Simulation summary

Formula; Symmetry; System; Functional; Remark; Result; experimental value
alpha-Ca3N2; -; -; DFT-r2SCAN; -; r²SCAN bandgap excluding SOC 1.54 eV; band gap = 1.55 eV (α, anti-bixbyite)
Ti5Zn6In; Immm; -; DFT-r2SCAN; -; "plasma energy 2.61 eV; Fermi velocity vF (rms) 3.22 ×10⁵ m/s; λ × ρ0 25.7 ×10⁻¹⁶ Ω m²; ħω_p,min 1.56 eV; maximum plasma frequency 3.86 eV; resistivity × MFP along the best axis 12.5 ×10⁻¹⁶ Ω m²"; -
BaAg2O2; I4_1/amd; -; HSEsol; -; computed bandgap 3.11 eV; -
C2H8ClNS; P2_1/c; -; DFT-HSE06; -; "computed minimum direct band gap 5.99 eV; computed E_gap with SO coupling 5.99 eV"; -
ScHfRuZn; P4mm; -; DFT-r2SCAN; -; volume 17.5 Å3/atom; -
double-layer Re3Se4Cl; -; -; r2SCAN+rVV10; this method failed a lab check: normal stiffness; normal stiffness Kn 50.0 GPa/nm; -
SrAs2S4; P1; -; DFT-r2SCAN; -; "one-third of the trace of the high-frequency dielectric tensor 5.991; static refractive index n(0) averaged over directions 2.448"; -
MnFe4PdNi4; P4mm; Co_Ni (site 3 of 4), x_Co = 25%; PBEsol+DMFT; -; "maximum long-time d-shell magnetic moment in the paramagnetic phase 3.426 μ_B; maximum short-time (τ = 0) d-shell moment 3.605 μ_B"; -